Within r²SCAN with spin-orbit coupling in second variation, AlFe2Ge [Fm-3m] is found to have a μ_orb of the most magnetic atom (r2SCAN) of 0.036 μB.